PdAuSnSb (#156) was studied in PET-MAD-S 1.6 (machine-learned potential), where its ΔEf equals -0.27 eV atom⁻¹.
Within DFT-r2SCAN, KLuZrSe4 (#10) is found to have a ΔEf of -1.82 eV atom⁻¹.
AgAlGeSe4 (I-4) was studied in r2SCAN+rVV10, where its ΔEf equals -0.53 eV atom⁻¹.
Tl2SnAs2Se6 (#147) was studied in rev-vdW-DF2, where its ΔEf equals -0.26 eV atom⁻¹.
Within PBE+D3(BJ), WMoS2Se2 (#8) is found to have a ΔEf of -0.80 eV atom⁻¹.
zinc gallium telluride (#121) was studied in r2SCAN+rVV10, where its ΔEf equals -0.44 eV atom⁻¹.
CsBeAs (P63/mmc) was studied in DFT-r2SCAN, where its ΔEf equals -0.46 eV atom⁻¹.
RbLiLu2O4 (#160) was studied in r2SCANh, where its ΔEf equals -3.03 eV atom⁻¹.
Within r2SCAN+rVV10, Ca2IrSiCl (#160) is found to have a ΔEf of -1.40 eV atom⁻¹.
Fe2Hf5O12 (#2) was studied in DFT-PBE, where its ΔEf equals -2.84 eV atom⁻¹.
Within HSEsol, ordered CsTe0.5S1.5 (#9) is found to have a ΔEf of -0.81 eV atom⁻¹.
Within DFT-HSE06, CrNbO4 (Imma) is found to have a ΔEf of -2.57 eV atom⁻¹.